## SrMgGa4 (space group P-6m2, No. 187)
r²SCAN+D3(BJ) results
unit cell volume (6 atoms): 123.9 Å³

## Ba5Bi2OS (space group P4/mmm)
r2SCAN results
unit cell volume (9 atoms): 338.0 Å³